Computed values

When CdGa₄P₄S [R3m] is calculated with r2SCAN, the u_rms of Cd along c at 298 K is 0.099 Å, the rms vibrational amplitude of cadmium in a direction perpendicular to c at 298 K is 0.125 Å, the u_rms of Ga along c at 298 K is 0.086 Å, the rms vibrational amplitude of gallium in a direction perpendicular to c at 298 K is 0.085 Å, the u_rms of P along c at 298 K is 0.082 Å and the rms vibrational amplitude of phosphorus in a direction perpendicular to c at 298 K is 0.080 Å.